Q: What does r2SCAN+rVV10 give for EuYAuTe₃ in Cmcm?
A: The NV (300 K) is 2.3e+20 per cm³, the VB1–VB2 splitting in the spin channel of the VBM is 0.00 eV and the ΔE to VB top of opposite spin is 0.49 eV.